Calculated properties

PdTi2Se4 (space group #12); r²SCAN; hull distance 28 meV/atom; cohesive energy per atom 4.47 eV/atom; electronic DOS g(E_F) 0.29 per eV per atom; bare electronic specific heat coefficient γ 4.83 mJ/(mol K²); theoretical density 6.13 g/cm³
LaCo2Ga5 (space group #71); r²SCAN; hull distance 25 meV/atom; cohesive energy per atom 3.86 eV/atom; electronic DOS g(E_F) 0.49 per eV per atom; bare electronic specific heat coefficient γ 9.28 mJ/(mol K²); theoretical density 7.48 g/cm³
Sr2Mg12Sn7 (space group #147); r²SCAN; hull distance 15 meV/atom; cohesive energy per atom 2.60 eV/atom; electronic DOS g(E_F) 0.12 per eV per atom; bare electronic specific heat coefficient γ 5.9 mJ/(mol K²); theoretical density 3.98 g/cm³; formation energy per atom including spin-orbit coupling -0.363 eV/atom
ordered CaPd2Ge0.5Si0.5 (space group #164); r²SCAN; hull distance 94 meV/atom; cohesive energy per atom 4.36 eV/atom; electronic DOS g(E_F) 0.50 per eV per atom; bare electronic specific heat coefficient γ 4.68 mJ/(mol K²); theoretical density 6.53 g/cm³
MgAu6In (space group #139); r²SCAN; hull distance 38 meV/atom; cohesive energy per atom 3.32 eV/atom; electronic DOS g(E_F) 0.33 per eV per atom; bare electronic specific heat coefficient γ 6.24 mJ/(mol K²); theoretical density 15.09 g/cm³; formation energy per atom including spin-orbit coupling -0.241 eV/atom
CaMg14Sb (space group #38); r²SCAN; hull distance 109 meV/atom; cohesive energy per atom 1.84 eV/atom; electronic DOS g(E_F) 0.38 per eV per atom; bare electronic specific heat coefficient γ 14.4 mJ/(mol K²); theoretical density 2.22 g/cm³; formation energy per atom including spin-orbit coupling -0.058 eV/atom
Zr6FeZn5 (space group #71); r²SCAN; hull distance 35 meV/atom; cohesive energy per atom 4.11 eV/atom; electronic DOS g(E_F) 0.62 per eV per atom; bare electronic specific heat coefficient γ 17.4 mJ/(mol K²); theoretical density 7.11 g/cm³
CoRuZnSn (space group F-43m); r²SCAN; hull distance 127 meV/atom; cohesive energy per atom 3.94 eV/atom; electronic DOS g(E_F) 0.27 per eV per atom; bare electronic specific heat coefficient γ 2.56 mJ/(mol K²); theoretical density 9.99 g/cm³; formation energy per atom including spin-orbit coupling -0.001 eV/atom